Nb2W (space group I4/mmm) was studied in LDA, where its unit cell volume equals 98.23 Å³, its number of atoms in the cell equals 6 and its volume per atom equals 16.37 Å³.
Within PET-MAD-S 1.6 (machine-learned potential), rhombohedral Bi (space group R-3m) is found to have a volume of the unit cell (hexagonal axes) of 220.8 Å³, a number of atoms in the cell of 6 and a volume per atom of 36.79 Å³.
Ti2MoTe6 (space group C2/m) was studied in r²SCAN+rVV10, where its unit cell volume (Z = 2) equals 499.7 Å³.
Within r2SCAN, MgMnPd2 (space group Pmma) is found to have a conventional cell volume of 123.5 Å³, a number of formula units Z of 2 and a volume per atom of 15.44 Å³.
Within r2SCAN, Ba2Pd2In3 (space group C2/m) is found to have a volume of the unit cell (Z = 2) of 385.7 Å³ and a volume per atom of 27.55 Å³.
Within HSE06, Ag3PS4 (space group Pmn21) is found to have a conventional cell volume of 351.8 Å³ and a number of formula units Z of 2.
Y3C2 (space group P-3m1) was studied in rev-vdW-DF2, where its unit cell volume (Z = 1) equals 102.8 Å³ and its volume per atom equals 20.55 Å³.
HfMnZn2 (space group P63/mmc) was studied in r2SCAN, where its volume of the conventional unit cell (Z = 12) equals 760.8 Å³.
Within r2SCAN, Sc2Ni8AlIn (space group Immm) is found to have a unit cell volume of 328.1 Å³, a number of formula units Z of 2 and a volume per atom of 13.67 Å³.
Within r2SCAN, CdBeO2 (space group I-42d) is found to have a conventional cell volume (16 atoms) of 165.6 Å³.
Within PBEsol, Ba4SeSTe2 (space group Pmm2) is found to have a unit cell volume of 300.6 Å³ and a number of formula units Z of 1.
Within r2SCAN, Ba2AuAgAs2 (space group Amm2) is found to have a unit cell volume of 332.2 Å³ and a number of formula units Z of 2.
Within r2SCAN, ZrTaN3 (space group Ibca) is found to have a cell volume V of 983.2 Å³, a number of formula units Z of 16 and a volume per atom of 12.29 Å³.
MnP-type RhGe was studied in BLYP, where its cell volume V (8 atoms) equals 133.9 Å³.
Al2PSb (space group P-4m2) was studied in PBEsol, where its volume of the conventional unit cell equals 97.77 Å³ and its number of atoms in the cell equals 4.
CdNbPd2 (space group P4/mmm) was studied in vdW-DF-C09, where its cell volume V (Z = 1) equals 64.68 Å³ and its volume per atom equals 16.17 Å³.